Within DFT-r2SCAN, LaTiO2N (No. 4) is found to have a convex hull distance ΔE_hull of 0.0 meV per atom, a cohesive energy per atom of 6.81 eV atom⁻¹ and a mass density of 6.28 g/cm³.
Within DFT-r2SCAN, SmAgPb (No. 186) is found to have an imaginary part of the dielectric constant due to interband transitions at 3 eV of 16 and an imaginary part of the dielectric constant due to interband transitions at 5 eV of 7.6.
Ca4Pd2N (No. 139) was studied in DFT-r2SCAN, where its CIELAB lightness equals 73, its CIELAB a* equals 10, its CIELAB b* (+ yellow, − blue) equals 4 and its C* equals 10.
Within DFT-r2SCAN, Na3PdIn2O6 (No. 12) is found to have a density-of-states mass of conduction electrons of 5.2 m0, an effective density of states at the conduction band edge at 300 K of 3e+20 cm⁻³, a gap to the next-higher conduction band in the same spin channel of 0.34 eV, a m_h of 8.3 m0, a DOS effective mass m*_DOS (holes) of 6.4 m0 and a valence band effective density of states N_v at 300 K of 4.1e+20 cm⁻³.
Within DFT-r2SCAN, Ca2Ni4SnGe3 (No. 115) is found to have an avg. Bader vol. (Ca) of 13.2 Å³, an avg. Bader vol. (Ni) of 15.8 Å³, an avg. Bader vol. (Sn) of 20.9 Å³ and an avg. Bader vol. (Ge) of 19.6 Å³.
Within GFN1-xTB (tight binding), ω-Ti (uniaxial strain ∥ [0001]: +0.75%) is found to have a lowest zone-centre optic mode frequency (negative when imaginary) of -46.04 cm⁻¹.
PuTaO4 (No. 13) was studied in DFT-r2SCAN, where its VB1–VB2 splitting in the spin channel of the VBM equals 0.14 eV.
ScAm(BO3)2 (No. 148) was studied in DFT-r2SCAN, where its ab-plane hole mass equals 6.3 m0 and its hole effective mass along the c axis equals 10 m0.
La5Si2Sb2 (No. 64) was studied in r2SCAN+rVV10, where its first-neighbor distance r(Si–Si) equals 2.53 Å, its La–Si nearest-neighbor distance equals 3.19 Å and its La–Sb nearest-neighbor distance equals 3.27 Å.
A random alloy of V1.875Mn0.125O5 (Pmmn) was studied in r2SCAN+rVV10, where its enthalpy of formation equals -2.4 eV atom⁻¹.
Within r2SCAN+rVV10 with HSE06 band edges, Cu2O (111) on a Sb2TeSe2 (0001) substrate is found to have a conduction band discontinuity ΔE_c (positive if higher in Cu2O) of 1.52 eV.
Within r2SCAN+rVV10, Ti2O (10-10) on RuSi (100) is found to have a minimum atom–atom distance between film and substrate of 2.30 Å and an interfacial dipole shift of -1.01 eV.